Ce2SiO4Te in Pbcm; r²SCAN+U; phonon cut-off frequency ν_max 954 1/cm; frequency of the uppermost LO branch as q → 0 944 1/cm; mean vibrational frequency 340 1/cm; Debye temperature from the first moment of the phonon density of states 652 K; largest frequency gap in the phonon band structure 243 1/cm; zero-point energy (ZPE) 63.2 meV per atom